compound & space group & system & measured & theory & remark & result \\
\hline
rhombohedral LaMg3As3 & R-3 & - & - & r2SCAN + spin-orbit coupling & - & valence-band split-off energy 0.27 eV; spin splitting of the valence band 0.00 meV; valence-band spin-splitting coefficient α 0.00 eV Å; energy separation of the spin-split conduction bands 0.00 meV; conduction-band spin-splitting constant α 0.00 eV Å \\
tetragonal SnF4 (tin tetrafluoride) & I4/mmm & - & cohesive energy 3.69 eV per atom (heats of formation), density 4.78 g/cm³ (292 K), formation enthalpy -1188 kJ/mol (298.15 K) & r2SCAN+rVV10 & - & energy above the convex hull 0.0 meV/atom; cohesive energy (E_coh) 4.08 eV atom⁻¹; crystallographic density Dx 5.11 g/cm3; DFT+SOC formation energy -2.668 eV atom⁻¹ \\
monoclinic Sn5Si7 & Cm & under 1.5 GPa pressure & - & r²SCAN & - & lowest ω_opt(Γ) (< 0 if imaginary) -25.51 1/cm \\
monoclinic SrRhSn & C2/m & - & - & r²SCAN & - & elastic shear modulus 24.9 GPa; Young modulus 63.3 GPa; Poisson's ratio 0.27; crystallographic density Dx 6.53 g/cm3; modulus of hydrostatic compression 45.2 GPa; elastic anisotropy index Aᵁ 0.90 \\
Lu2Si2O7 & P21/c & (011) surface, ending in O over Lu, O and O, from the bulk band edges & - & r²SCAN & - & E_vac − E_VBM 6.72 eV \\
orthorhombic In2SnTeO8 & Cmmm & - & - & r²SCAN & - & electron Fröhlich coupling constant 1.12; Eb (electron polaron) 72 meV; electron effective mass including polaronic renormalisation 0.28 m_e; Fröhlich polaron coupling constant for holes 3.06; polaron binding energy for holes 200 meV; m_pol (holes) 3.2 m_e \\
hexagonal NaY3SiS7 & P6_3 & 600 K & - & r²SCAN & - & phonon frequency below which 50% of the heat is carried 47 1/cm; phonon frequency below which 90% of the heat is carried 140 1/cm \\
tetragonal HfCuGe2 & P4/nmm & - & - & Meep, on r2SCAN & - & 248 nm extinction ratio as a wire-grid polarizer 31.8 dB; wire-grid transmission for the passed polarisation at 248 nm 48 % \\
tetragonal MgRh2In & P4/mmm & - & - & r²SCAN & - & ΔEf -0.59 eV atom⁻¹ \\
tetragonal YFeRhSi2 & I-4m2 & - & - & r²SCAN & - & Y 4d partial density of states at the Fermi level per eV per Y atom 0.42; Fe 3d partial density of states at the Fermi level per eV per Fe atom 1.04; Rh 4d partial density of states at the Fermi level per eV per Rh atom 0.24; Si 3p partial density of states at the Fermi level per eV per Si atom 0.13 \\
HgIn(01-12) with a ZrRu(100) overlayer & - & - & - & r2SCAN+rVV10 & - & ideal work of separation (W_sep) 3.10 J/m^2; shortest film–substrate distance 2.73 Å; work function of ZrRu minus that of HgIn 0.04 eV \\
P42/mnm MgF2(110) on P63mc AlN(10-10) & - & - & - & r2SCAN+rVV10 with HSE06 band edges & - & valence band offset ΔEv (positive if lower in AlN) -4.07 eV; conduction band offset ΔEc (positive if lower in AlN) -0.08 eV \\
orthorhombic TiCu2 & Cmcm & - & - & r²SCAN & - & principal EFG component Vzz at the Ti site 1.92 ×10²¹ V/m²; Ti quadrupolar asymmetry parameter ηQ 0.27; magnitude of the Ti quadrupole coupling constant 11.4 MHz; frequency of the uppermost Ti NQR line 2.43 MHz; principal EFG component Vzz at the Cu site 1.51 ×10²¹ V/m²; Cu quadrupolar asymmetry parameter ηQ 0.21 \\
monoclinic BaNiGa & P2_1/c & - & - & r²SCAN & - & optical dielectric constant (real part, 633 nm) 0.05; absorptive part ε2 of the complex permittivity for 633 nm light 12 \\
tetragonal ScGeSbO6 & P4_2nm & 300 K & - & r²SCAN & - & κL along a in a single 100 nm grain 11 W/(m K); lattice thermal conductivity along the b axis within a single 100 nm grain 11 W/(m K); single-grain lattice thermal conductivity κl (c axis, 100 nm grain) 11 W/(m K) \\
monoclinic BaAg2SnSe2S2 & C2 & - & - & r2SCAN+rVV10 & - & B0 38 GPa \\
YGaTe2 & R-3m & - & - & r2SCAN+rVV10 & - & imaginary dielectric function ε2 (interband only) at 3 eV 22; imaginary dielectric function ε2 (interband only) at 5 eV 12 \\
Ta2PtS6 & C2/m & - & - & r2SCAN+rVV10 & - & ΔEf -0.99 eV atom⁻¹ \\
Sr4SbAs & Cmcm & - & - & PBEsol & - & atomic volume 33.9 Å3/atom \\
orthorhombic Ba2CdS3 & Pnma & - & - & r2SCAN+rVV10 & - & specific heat at constant volume at 298 K 0.294 kJ/(kg K) \\
Sc2PtGe2 & C2/m & - & - & r²SCAN & - & total magnetic moment per atom 0.05 μB per atom \\
MgZnO2 & P3m1 & Mg vacancy & - & r2SCAN with HSE06 band edges & - & zero-phonon transition energy for electron capture by the q = -1 defect 1.33 eV; E_rel (e⁻ capture at q = -1) 0.75 eV; average phonon energy for electron capture in charge state -1 60 meV; lower bound on the Huang–Rhys factor S for electron capture in charge state -1 12.6; classical nonradiative multiphonon (NMP) barrier for electron capture in charge state -1 0.11 eV; vertical emission energy for radiative electron capture by the -1 state 0.58 eV \\
tetragonal PrRuGe & P4/nmm & - & - & r²SCAN & - & B0 84 GPa \\
monoclinic TbMoO4Cl & C2/m & - & - & r²SCAN & 4f levels left out & energy above the convex hull 0.0 meV/atom; crystallographic density Dx 4.83 g/cm3 \\